Computed values

[r2SCAN+rVV10] C₁₀H₈CoN₁₄ (C2/c): principal component of the electric field gradient at the cobalt site = -11.3 ×10²¹ V/m², EFG asymmetry parameter η at the Co site = 0.97, Co quadrupolar coupling magnitude = 115 MHz, highest nuclear quadrupole resonance frequency of cobalt = 22.1 MHz